Calculated properties

formula, space group, system, functional, remark, result
HfP₂O₆F₂, P3̄m1, -, r2SCAN+rVV10, -, electric field gradient (EFG) Vzz at oxygen nuclei 9.71 ×10²¹ V/m²; asymmetry parameter of the electric field gradient at O 0.15; magnitude of e²qQ/h at the O site 6.01 MHz; highest zero-field quadrupole resonance frequency of the O nuclei 1.79 MHz; electric field gradient (EFG) Vzz at fluorine nuclei 17.1 ×10²¹ V/m²; asymmetry parameter of the electric field gradient at F 0.00
Mn₂FeCuN (manganese iron copper nitride), P4/mmm, (102) surface plane, DFT (r2SCAN), -, surface formation energy 1.89 J m⁻²
ZnTaO3, P-1, -, DFT (r2SCAN), -, αe 1.81; Eb (electron polaron) 128 meV; electron-polaron mass m_pol 0.81 m_0; Fröhlich α (holes) 2.77; polaron binding energy Ep (holes) 194 meV; effective LO phonon energy ħω_LO 69 meV
Ti-Sn compound Ti₃Sn, Cmcm, -4.5% biaxial strain in the (001) plane, vdW-DF-cx, -, density of states N(E) averaged over approximately EF ± 0.2 eV 0.927 states/eV per atom; strain energy per atom 61.26 meV per atom; average in-plane stress (tensile positive) -13.57 GPa
C, Fd3̄m, Si_{C}–Mg_{C}, hybrid DFT (HSE06), shallow levels aren't counted, highest stable charge state 1 e; lowest charge at which the defect is stable -2 e
Y₂Pd₃PtGe₄ (yttrium palladium platinum germanide), P4̄m2, -, DFT (r2SCAN), -, closest Pd–Ge contact distance 2.41 angstrom; closest Pt–Ge contact distance 2.52 angstrom; closest Y–Ge contact distance 3.21 angstrom
K₃Cu₂HgF₉ (potassium copper mercury fluoride), P3̄m1, -, DFT (r2SCAN), -, calculated full band gap of the gapped spin channel 2.18 eV
Ag6TeF12, R-3, -, DFT (r2SCAN), -, "Ag 4d electron count per atom (filled states) 9.7; silver 4d band centre (filled states only, Fermi level at zero) -1.68 eV; Te 5s electron count per atom (filled states) 1.7; tellurium 5s band centre (filled states only, Fermi level at zero) -8.87 eV; Te 5p electron count per atom (filled states) 1.3; tellurium 5p band centre (filled states only, Fermi level at zero) -7.13 eV"
Zn2Cd2SSe2Te, Amm2, -, DFT (PBEsol), -, E_form -0.54 eV/atom
CsSbCl₆, C2/c, -, r2SCAN+rVV10, -, pressure coefficient of the band gap dE_g/dP 38.0 meV/GPa; calculated ∂Eg/∂(ln V) -0.52 eV; calculated change in the smallest direct energy gap per unit volumetric strain -0.52 eV; hydrostatic bulk modulus 13.6 GPa
Li₃PrSb₂ (lithium praseodymium antimonide), P3̄m1, -, r2SCAN with spin–orbit coupling, "The undoped crystal's own electrons and holes change the coefficient by 10 μV/K or more up to 10¹⁹ per cm³ at 300 K, up to 10²⁰ at 600 K and up to 10²⁰ at 900 K, and the second set's often at heavier doping and lower temperature too. Those values, of which some even have their sign reversed, hang on the overlap, and on giving electrons and holes the same relaxation time. r2SCAN can close a real gap. In the DFT code and without spin-orbit coupling, HSE06 gives these bands a gap of 0.07 eV", "σa/τ (undoped, 300 K) 5.4 ×10¹⁸ per Ω m s; σa/τ (undoped, 600 K) 8.4 ×10¹⁸ per Ω m s; σa/τ (undoped, 900 K) 13 ×10¹⁸ per Ω m s; undoped conductivity σ along lattice vector c divided by scattering time τ at room temperature 9.2 ×10¹⁸ per Ω m s; undoped conductivity σ along lattice vector c divided by scattering time τ at 600 K 12 ×10¹⁸ per Ω m s; undoped conductivity σ along lattice vector c divided by scattering time τ at 900 K 16 ×10¹⁸ per Ω m s"
Pm-3m NdCd(100) on Fm-3m CdO(100), -, -, r2SCAN+rVV10, -, minimum interfacial distance 2.26 angstrom; dipole potential step across the interface -0.40 eV
"crystalline NbTc deposited on a-ZrO₂, with 2 interfacial O atoms per nm²", -, -, r2SCAN with HSE06 band edges, a learned potential made the glass; doubtful, p-SBH 3.861 eV
Ti4Ta2C3As3, C2/c, -, DFT (r2SCAN), -, "arsenic 4s band centre (filled states only, Fermi level at zero) -11.41 eV; As 4p electron count per atom (filled states) 3.7; arsenic 4p band centre (filled states only, Fermi level at zero) -3.50 eV"
Sr3MgTa2O9, P-3m1, -, r2SCAN shifted to the HSE06 gap, -, static index of refraction (electronic only) 1.98; optical permittivity ε_opt 3.91; refractive index at 589 nm 2.02; long-wavelength refractive-index anisotropy 0.017; birefringence at a wavelength of 589 nm 0.019; Abbe coefficient 37
Ca₂Cu₃AuGe₄ (calcium copper gold germanide), P4̄m2, -, DFT (r2SCAN), -, ρλ along the worst axis 16.2 ×10⁻¹⁶ Ω m²